DFT results

Formula  Space group  Functional  Result  experiment
SrVO3Cl  Pnma  r2SCAN meta-GGA  shortest V–O distance 1.61 Å; shortest Sr–O distance 2.57 Å; shortest O–Cl distance 2.99 Å  -
monoclinic CoSb<sub>2</sub>  P2<sub>1</sub>/c  r2SCAN meta-GGA  product of resistivity and electron mean free path along the least favourable axis 208 ×10⁻¹⁶ Ω m²  -
orthorhombic As<sub>2</sub>O<sub>5</sub>  P2<sub>1</sub>2<sub>1</sub>2<sub>1</sub>  r2SCAN meta-GGA  mass density 4.45 g/cc; E<sub>compound</sub> − E<sub>competing</sub> phases -144 meV atom⁻¹; cohesive energy per atom 4.06 eV per atom  cohesive energy = 4.32 eV per atom; As2O5 (phase not stated): density = 4.32 g/cm³ (amorphous powder)
hexagonal Mn<sub>2</sub>GeC  P6<sub>3</sub>/mmc  r2SCAN meta-GGA  magnetic moment per atom 0.00 μ_B/atom  -
orthorhombic SrSe<sub>2</sub>  Pnnm  r2SCAN meta-GGA  volume 33.5 A^3/atom  -
trigonal ScHf<sub>2</sub>N<sub>3</sub>  P-3m1  r2SCAN meta-GGA  mass density 10.69 g/cc; E<sub>compound</sub> − E<sub>competing</sub> phases 12 meV atom⁻¹; density of states at the Fermi level 0.24 per eV per atom  -
CrBO3  R-3c  r2SCAN+U shifted to the HSE06 gap  absorption threshold for vertical transitions at α = 1 μm⁻¹ 4.47 eV; calculated absorption edge offset above E<sub>g</sub> 0.23 eV; absorption threshold for vertical transitions at α = 10 μm⁻¹ 5.07 eV; absorption coefficient at 589 nm from direct transitions 0.00 per μm; ideal solar cell efficiency η (thickness L = 0.5 μm, direct absorption) 0.0 %  -
YZrCu  C2/m  r2SCAN meta-GGA  density of electronic states at ε<sub>F</sub> 1.00 per eV per atom  -